compound; symmetry; system; method; result
BaSn(PO4)2; C2/m; (100) surface, ending in O over O; r²SCAN; out-of-plane displacement of outer oxygen atoms (positive away from the slab centre) 0.10 Å
Cu1 Pd1 Sc2; P4/mmm; (100) surface plane, a half layer of Sc termination above PdCu; r²SCAN; out-of-plane displacement of outer scandium atoms (positive away from the slab centre) -0.20 Å